Within PET-MAD, VReCo2B2 (Pmn21) (temperature: 1600) is found to have a thermal expansion anisotropy (α_max − α_min along the cell axes) from 300 K to 1600 K in MD with a universal potential of 1.3 ×10⁻⁶ K⁻¹.